{"formula": "Ti4Sn2CN", "sg": "P-3m1", "xc": "DFT (r2SCAN)", "unscreened Drude plasma frequency ħω_p [eV]": 4.37, "minimum Drude plasma frequency over polarization directions [eV]": 2.23, "energy of the lowest plasmon mode [eV]": 15.87, "solar absorptance αs (opaque) [%]": 45, "luminous transmittance T_lum for a 10 nm thin film [%]": 25, "width of the photon-energy range with hyperbolic dispersion [eV]": 0.00}
{"formula": "Ba3LaAu4", "sg": "Pm, monoclinic", "xc": "DFT (r2SCAN)", "formation energy per atom [eV per atom]": -0.79}
{"formula": "Ta2WRu", "sg": "Fm-3m", "xc": "DFT (r2SCAN)", "unscreened Drude plasma frequency ħω_p [eV]": 3.85, "energy of the lowest plasmon mode [eV]": 15.90, "solar absorptance αs (opaque) [%]": 38, "luminous transmittance T_lum for a 10 nm thin film [%]": 10, "interband ε2 averaged over 800–2500 nm": 40}
{"formula": "Pd12AlSn3", "sg": "P4/mmm, tetragonal", "xc": "DFT (r2SCAN)", "nearest-neighbour bond length d(Pd–Al) [Å]": 2.72, "closest Pd–Pd contact distance [Å]": 2.72, "nearest-neighbour bond length d(Pd–Sn) [Å]": 2.81}
{"formula": "K3Au5Tl", "sg": "Imma, orthorhombic", "xc": "DFT (r2SCAN)", "optical reflectivity R at 450 nm [%]": 51, "optical reflectivity R at 550 nm [%]": 50, "optical reflectivity R at 633 nm [%]": 55, "optical reflectivity R at 650 nm [%]": 55}
{"formula": "Ti2Ni3", "sg": "Cmcm", "xc": "DFT (r2SCAN)", "rigidity modulus [GPa]": 54.4, "Young's modulus (Y) [GPa]": 148, "Poisson's ratio ν": 0.36, "ρ_calc [g/cm3]": 7.16, "bulk modulus B [GPa]": 181, "universal anisotropy index A^U": 0.88}
{"formula": "rock-salt yttrium antimonide", "xc": "PBEsol with spin–orbit coupling", "Eliashberg coupling constant λ": 0.11, "relative contribution of the three lowest phonon branches to λ [%]": 34, "critical temperature for superconductivity [K]": 0.00, "anisotropic superconducting transition temperature [K]": 0.00, "electronic heat capacity coefficient renormalised by electron-phonon coupling [mJ/(K² mol of formula units)]": 0.79, "spin-summed density of states at the Fermi energy [per eV per atom]": 0.15}
{"formula": "Sr3Pt2O6", "sg": "C2/c", "case": "(010) surface, ending in Sr2O2 over Sr, from the bulk band edges", "xc": "hybrid DFT (HSE06)", "conduction band minimum below the vacuum level [eV]": 0.46}